DFT results

[r2SCAN meta-GGA] benavidesite (Pb4MnSb6S14): conduction-band effective mass = 0.61 m_e
[HSE06 hybrid DFT] BaSr2Mg2O5 (C2/m): conduction-band effective mass = 0.59 m_e